Simulation summary

orthorhombic ScInS<sub>3</sub> (Cmc2<sub>1</sub>), Mg incorporated on the In sublattice (MgIn)
functional: r²SCAN+rVV10 with HSE06 band edges
FWHM at 300 K of the luminescence from electron capture by a centre of charge 0: 0.40 eV

mitrofanovite Pt<sub>3</sub>Te<sub>4</sub> (R-3m)
functional: r²SCAN+rVV10
free-carrier plasma frequency: 4.47 eV
rms electron group velocity at E<sub>F</sub>: 7.77 ×10⁵ m/s
resistivity–mean free path product (ρλ): 19.8 ×10⁻¹⁶ Ω m²
lowest plasma frequency ω<sub>p</sub>: 3.06 eV
max. plasma freq.: 5.03 eV
best-axis ρλ: 15.8 ×10⁻¹⁶ Ω m²

monoclinic Cs<sub>3</sub>CeEr<sub>2</sub>S<sub>6</sub> (C2/m)
functional: r²SCAN+rVV10
ΔH<sub>f</sub>: -2.15 eV/atom

trigonal NiCu<sub>3</sub>Al<sub>2</sub> (P-3m1)
functional: DFT-HSE06
B<sub>0</sub>: 123 GPa

Hg3SSeTe (Imm2, orthorhombic), neutral missing Hg atom (next to 2 S and 2 Se), 30-atom supercell
functional: DFT-r2SCAN
mean outward displacement of first-shell atoms from the defect site: -0.149 Å
largest displacement of a host atom: 0.267 Å

monoclinic SrAu<sub>2</sub>Al<sub>3</sub> (C2/m)
functional: DFT-r2SCAN
nearest-neighbour bond length d(Au–Al): 2.54 Å
nearest-neighbour bond length d(Sr–Au): 3.27 Å
nearest-neighbour bond length d(Sr–Al): 3.29 Å

I4<sub>1</sub>/a CaWO<sub>4</sub>(001) on top of Pca2<sub>1</sub> ZrO<sub>2</sub>(100)
functional: r²SCAN+rVV10 with HSE06 band edges
barrier height for holes going from the film to the substrate: -0.40 eV
barrier height for electrons going from the substrate to the film: -0.32 eV

Co3NiRh4 (I4/mmm)
functional: DFT-r2SCAN
mean imaginary part of the interband dielectric function from 800 to 2500 nm: 45